First-principles data

compound & space group & system & method & remark & result \\
\hline
potassium cadmium antimonide KCdSb & No. 129 & potassium-on-cadmium antisite defect (K_Cd), in the growth that favours it most & r2SCAN+rVV10 with HSE06 band edges & - & formation energy at the VBM for charge state 0 1.01 eV; formation energy at the VBM for charge state -1 1.04 eV \\
BiPS4 & Ibca & Fe on Bi's site, site 8e at 0 0.25 0.11, in the growth that favours it most & r2SCAN+rVV10 with HSE06 band edges & further charges may be stable & formation energy at the VBM for charge state -3 7.40 eV \\
4H-SiC & - & cobalt at the silicon position (Co_Si), site 2b at 1/3 2/3 0.25, in the growth that favours it most & r2SCAN with HSE06 band edges & - & formation energy at the VBM for charge state +1 2.52 eV; formation energy at the VBM for charge state 0 3.84 eV; formation energy at the VBM for charge state -1 5.57 eV; formation energy at the VBM for charge state -2 7.79 eV \\
ordered CdSe₀.₂₅S₀.₇₅ & No. 31 & nitrogen at the sulfur position (N_S), site 2a at 0 0.83 0.11, in the growth that favours it most & r2SCAN+rVV10 with HSE06 band edges & - & formation energy at the VBM for charge state +2 3.06 eV; formation energy at the VBM for charge state 0 3.36 eV; formation energy at the VBM for charge state -1 3.98 eV \\
tetragonal perovskite SrHfO₃ & - & fluorine at the oxygen position (F_O), site 8h at 0.2 0.7 0, in the growth that favours it most & r2SCAN with HSE06 band edges & further charges may be stable; The perfect crystal gains by a distortion that a defect or a carrier set off in another calculation, so it is probably unstable at 0 K, and these numbers are for the undistorted form & formation energy at the VBM for charge state +1 -3.97 eV; formation energy at the VBM for charge state -1 7.43 eV \\
AgCu₂SbS₄ & No. 121 & interstitial sulfur (Sᵢ), in the growth that favours it most & r2SCAN with HSE06 band edges & further charges may be stable & formation energy at the VBM for charge state 0 1.57 eV; formation energy at the VBM for charge state -2 3.60 eV \\
Ge(SeO₃)₂ & No. 14 & fluorine at the oxygen position (F_O), site 4e at 0.29 0.71 0.59, in the growth that favours it most & r2SCAN with HSE06 band edges & - & formation energy at the VBM for charge state +1 -1.76 eV; formation energy at the VBM for charge state 0 0.93 eV; formation energy at the VBM for charge state -1 5.12 eV \\
CdSbS₂Cl & No. 62 & hydrogen interstitial (Hᵢ), in the growth that favours it most & r2SCAN with HSE06 band edges & - & formation energy at the VBM for charge state +1 0.17 eV; formation energy at the VBM for charge state 0 2.26 eV; formation energy at the VBM for charge state -1 3.68 eV \\
alpha-NdB₃O₆ & - & fluorine at the oxygen position (F_O), site 8f at 0.2 0.41 0.5, in the growth that favours it most & r2SCAN with HSE06 band edges & - & formation energy at the VBM for charge state +1 -3.12 eV; formation energy at the VBM for charge state 0 2.41 eV; formation energy at the VBM for charge state -1 6.85 eV \\
strontium calcium phosphide SrCa₄P₈ & No. 12 & carbon at the phosphorus position (C_P), site 4i at 0.45 0 0.34, in the growth that favours it most & r2SCAN with HSE06 band edges & - & formation energy at the VBM for charge state +3 2.39 eV; formation energy at the VBM for charge state +2 2.48 eV; formation energy at the VBM for charge state +1 2.63 eV; formation energy at the VBM for charge state 0 3.23 eV; formation energy at the VBM for charge state -1 3.94 eV \\
MgAl₂O₄ spinel & - & interstitial magnesium (Mgᵢ), in the growth that favours it most & r2SCAN with HSE06 band edges & further charges may be stable & formation energy at the VBM for charge state +2 -5.74 eV \\
Li₂GeO₃ & No. 36 & interstitial oxygen (Oᵢ), in the growth that favours it most & r2SCAN with HSE06 band edges & - & formation energy at the VBM for charge state +2 1.55 eV; formation energy at the VBM for charge state +1 1.91 eV; formation energy at the VBM for charge state 0 3.10 eV; formation energy at the VBM for charge state -1 6.34 eV; formation energy at the VBM for charge state -2 9.91 eV \\
barium titanium sulfide Ba₂TiS₄ & No. 11 & lanthanum at the barium position (La_Ba), site 2e at 0.21 0.25 0.04, in the growth that favours it most & r2SCAN+rVV10 with HSE06 band edges & further charges may be stable & formation energy at the VBM for charge state +1 -1.63 eV; formation energy at the VBM for charge state 0 0.88 eV \\
Te₂SeO₇ & No. 31 & interstitial oxygen (Oᵢ), in equilibrium with the phases into which the crystal would decompose & r2SCAN+rVV10 with HSE06 band edges & further charges may be stable & formation energy at the VBM for charge state 0 2.24 eV; formation energy at the VBM for charge state -1 4.04 eV; formation energy at the VBM for charge state -2 5.49 eV \\
calcium actinium silver telluride CaAcAgTe₃ & No. 11 & vacant silver site (Va_Ag), in the growth that favours it most & r2SCAN+rVV10 with HSE06 band edges & further charges may be stable & formation energy at the VBM for charge state 0 1.15 eV; formation energy at the VBM for charge state -1 1.24 eV \\
massicot (PbO) & - & lithium at the lead position (Li_Pb), in the growth that favours it most & r2SCAN+rVV10 with HSE06 band edges & further charges may be stable & formation energy at the VBM for charge state +1 1.74 eV; formation energy at the VBM for charge state 0 1.60 eV; formation energy at the VBM for charge state -1 2.08 eV \\
barium magnesium titanium nitride BaMg₃TiN₄ & No. 8 & magnesium-on-titanium antisite defect (Mg_Ti), in the growth that favours it most & r2SCAN with HSE06 band edges & further charges may be stable & formation energy at the VBM for charge state -1 3.00 eV; formation energy at the VBM for charge state -2 4.05 eV \\
defect chalcopyrite HgAl₂Se₄ & No. 82 & hydrogen interstitial (Hᵢ), in the growth that favours it most & r2SCAN with HSE06 band edges & - & formation energy at the VBM for charge state +1 -0.18 eV; formation energy at the VBM for charge state -1 3.78 eV \\
wurtzite ZnSe & No. 186 & interstitial zinc (Znᵢ), in the growth that favours it most & r2SCAN with HSE06 band edges & further charges may be stable & formation energy at the VBM for charge state +2 -0.38 eV; formation energy at the VBM for charge state +1 1.01 eV; formation energy at the VBM for charge state 0 2.78 eV \\
Ag₂CdSiSe₃S & No. 8 & cobalt at the cadmium position (Co_Cd), in the growth that favours it most & r2SCAN+rVV10 with HSE06 band edges & further charges may be stable & formation energy at the VBM for charge state 0 0.53 eV; formation energy at the VBM for charge state -1 1.66 eV \\
InAlN2 & I-42d & interstitial N, in equilibrium with the phases into which the crystal would decompose & r2SCAN with HSE06 band edges & further charges may be stable & formation energy at the VBM for charge state +2 1.45 eV; formation energy at the VBM for charge state +1 2.21 eV; formation energy at the VBM for charge state 0 4.24 eV; formation energy at the VBM for charge state -1 7.22 eV \\
Ba2YTaO6 & Fm-3m & Ba vacancy, in the growth that favours it most & r2SCAN with HSE06 band edges & further charges may be stable; The perfect crystal gains by a distortion that a defect or a carrier set off in another calculation, so it is probably unstable at 0 K, and these numbers are for the undistorted form & formation energy at the VBM for charge state +2 3.21 eV; formation energy at the VBM for charge state 0 4.00 eV; formation energy at the VBM for charge state -1 4.18 eV; formation energy at the VBM for charge state -2 5.00 eV \\
magnesium beryllium tin arsenide MgBeSn₂As₄ & No. 82 & tin-on-magnesium antisite defect (Sn_Mg), in the growth that favours it most & r2SCAN+rVV10 with HSE06 band edges & further charges may be stable & formation energy at the VBM for charge state +2 -0.80 eV; formation energy at the VBM for charge state +1 0.32 eV \\
lead zirconium oxide PbZrO₃ & No. 55 & vacant oxygen site (Va_O), site 4e at 0 0 0.3, in the growth that favours it most & r2SCAN with HSE06 band edges & further charges may be stable & formation energy at the VBM for charge state +2 -2.90 eV; formation energy at the VBM for charge state +1 -0.01 eV; formation energy at the VBM for charge state 0 2.64 eV; formation energy at the VBM for charge state -1 6.38 eV; formation energy at the VBM for charge state -2 9.68 eV \\